| formula | theory | remark | result |
|---|---|---|---|
| TiSi₂ (001) (Cmcm)/hexagonal Pd₂Si (10-10) | r2SCAN+rVV10 | - | ideal work of separation 3.27 J m⁻²; shortest nearest-neighbour distance across the interface 2.27 Å; contact potential difference Φ(film) − Φ(substrate) -0.250 eV |
| Ir (111) on an Al-terminated Ti₃AlC₂ (0001) substrate | r2SCAN+rVV10 | this method failed its lab check | ideal work of separation 4.77 J m⁻²; effective work of adhesion min(W_sep, 2γ_metal) 4.77 J m⁻²; contact angle (CA) 50 ° |